Simulation summary

crystal; space group; functional; band gap pressure coefficient [meV/GPa]; calculated band gap volume deformation potential [eV]; calculated volume deformation potential of the minimum direct band gap [eV]; modulus of hydrostatic compression [GPa]
CeKCl5; C2/c, monoclinic; r2SCAN+rVV10; -83.9; 0.50; 0.47; 5.9